DFT results

## cubic PtO2 (Pa-3, cubic)
DFT (r2SCAN) results
conventional cell volume (12 atoms): 119.0 Å³

## orthorhombic PtNiGeSi (Pmn2_1, orthorhombic)
DFT (PBEsol) results
conventional cell volume (Z = 2): 112.7 Å³

## orthorhombic Sc3Bi2Se (Immm, orthorhombic)
optB86b-vdW results
conventional cell volume (Z = 2): 294.1 Å³
volume per atom: 24.51 Å³

## La3YO6 (P3m1)
SevenNet-0+D3(BJ) (machine-learned potential) results
conventional cell volume: 155.7 Å³
number of formula units Z: 1
volume per atom: 15.57 Å³

## trigonal LaPa2O6 (P-3m1, trigonal)
hybrid DFT (HSE06) results
conventional cell volume: 125.5 Å³
number of formula units Z: 1

## monoclinic Be4Hg2Zn2Te5Se3 (Cm, monoclinic)
MACE-MPA-0+D3(BJ) (machine-learned potential) results
conventional cell volume: 782.2 Å³
number of atoms in the cell: 32

## cubic Na3TaS4 (P-43n, cubic)
r2SCAN+rVV10 results
conventional cell volume: 410.2 Å³
number of atoms in the cell: 16

## Zn2Te3O8 (C2/c)
DFT (PBEsol) results
conventional cell volume: 754.3 Å³
number of formula units Z: 4

## tetragonal SnGe7 (P-4m2, tetragonal)
r2SCAN+SOC results
conventional cell volume: 194.4 Å³
number of formula units Z: 1

## RbSr3Br7 (C2/m)
r2SCAN+rVV10 results
conventional cell volume (Z = 2): 766.0 Å³

## cubic In3GaP4 (P-43m, cubic)
PET-MAD-S 1.6 (machine-learned potential) results
conventional cell volume (8 atoms): 194.0 Å³

## orthorhombic YMn2B6 (Immm, orthorhombic)
DFT (r2SCAN) results
conventional cell volume: 164.2 Å³
number of atoms in the cell: 18
volume per atom: 9.120 Å³

## LiTl2BSe4 (I-4)
r2SCAN+rVV10 results
conventional cell volume: 380.6 Å³
number of formula units Z: 2

## triclinic MgMo9Zn7Al18Ge (P1, triclinic)
DFT (r2SCAN) results
conventional cell volume (36 atoms): 530.6 Å³

## Cu4AgSn (F-43m)
DFT (r2SCAN) results
conventional cell volume (24 atoms): 340.3 Å³

## monoclinic K4Pt2Te3Se (Cm, monoclinic)
DFT (PBEsol) results
conventional cell volume: 610.7 Å³
number of atoms in the cell: 20

## MgO (Fm-3m)
DFT (PBEsol) results
conventional cell volume (8 atoms): 74.67 Å³

## rhombohedral TiNi2Be (R-3m, rhombohedral)
DFT (r2SCAN) results
conventional cell volume (hexagonal axes): 403.9 Å³
number of formula units Z: 9

## Pb2TaNbO7 (Amm2)
SevenNet-l3i5 (machine-learned potential) results
conventional cell volume (Z = 4): 644.9 Å³

## monoclinic SiGe5N8 (Pm, monoclinic)
PET-MAD-S 1.6 (machine-learned potential) results
conventional cell volume: 167.5 Å³
number of formula units Z: 1
volume per atom: 11.96 Å³

## monoclinic BaNi2Al2 (C2/m, monoclinic)
DFT (r2SCAN) results
conventional cell volume (10 atoms): 215.9 Å³

## trigonal InHfNbO6 (P-31c, trigonal)
DFT (r2SCAN) results
conventional cell volume (18 atoms): 221.9 Å³

## Li2AlCoO4 (P2/m)
DFT (PBEsol) results
conventional cell volume (Z = 1): 63.64 Å³
volume per atom: 7.955 Å³

## hexagonal SrZn2Pd3 (P6/mmm, hexagonal)
DFT (PBEsol) results
conventional cell volume: 107.0 Å³
number of formula units Z: 1

## hexagonal NaI (P6_3/mmc, hexagonal)
PBE+D3(BJ) results
conventional cell volume: 158.6 Å³
number of formula units Z: 2

## cubic KVN2 (Fd-3m, cubic)
mBEEF results
conventional cell volume: 554.5 Å³
number of atoms in the cell: 32

## cubic ZnCd2 (Fm-3m, cubic)
r2SCAN+rVV10 results
conventional cell volume (12 atoms): 251.7 Å³
volume per atom: 20.98 Å³

## orthorhombic RhNi3 (Pmmn, orthorhombic)
HSEsol results
remark: doubtful: the cell isn't fully relaxed
conventional cell volume: 93.44 Å³
number of formula units Z: 2

## orthorhombic La2RhNi2 (Immm, orthorhombic)
DFT (PBEsol) results
conventional cell volume: 188.9 Å³
number of formula units Z: 2
volume per atom: 18.89 Å³

## trigonal RbNaZn2Sb2 (P-3m1, trigonal)
DFT (PBEsol) results
conventional cell volume (6 atoms): 171.8 Å³

## monoclinic In2Sc3P2N3 (C2/m, monoclinic)
DFT (PBEsol) results
conventional cell volume (Z = 2): 306.3 Å³

## CuS (C2/m)
DFT-LDA results
remark: doubtful: it relaxed to a cell whose proportions differ from the given one's by over 8%
conventional cell volume: 107.5 Å³
number of formula units Z: 4